DFT results

LuInZr2N2 (P6_3/mmc) by r2SCAN => conventional cell volume 192.5 Å³, number of atoms in the cell 12, volume per atom 16.04 Å³
ZrAuIn (P6_3mc) by LDA => cell volume V (Z = 2) 119.8 Å³
YTaSb (P4/nmm) by HSE06 => volume of the unit cell 137.8 Å³, number of atoms in the cell 6, volume per atom 22.97 Å³
Sc2MgN (P6_3/mmc) by r2SCAN => cell volume V 142.6 Å³, number of formula units Z 2